First-principles data

r2SCAN run on O₁₆Ru₇Ti (Immm), neutral point defect Va_O, site 4e at 0.31 0 0, O-rich finished: formation energy = 3.5 eV